{"compound": "TaS2(0001)/BaSnO3(110), fit 2", "method": "r²SCAN+rVV10", "remark": "this method failed a lab check: work of separation", "W_sep [J/m^2]": 0.558}
{"compound": "CsAlTe2", "space_group": "I4/mcm, tetragonal", "system": "(201) surface", "method": "r²SCAN+rVV10", "surface energy per unit area [J/m^2]": 0.33}
{"compound": "KVTeO6", "space_group": "P-31c, trigonal", "method": "r²SCAN shifted to the HSE06 gap", "zero-frequency electronic refractive index": 2.01, "ε_inf": 4.03, "real refractive index (589 nm)": 2.10, "birefringence Δn at long wavelengths": 0.187, "optical anisotropy Δn (589 nm)": 0.224, "reciprocal dispersive power": 13}
{"compound": "Ba2Sr2Pd", "space_group": "P4/mmm", "method": "rMS-RPBEl", "cell volume per atom [Å^3/atom]": 50.9}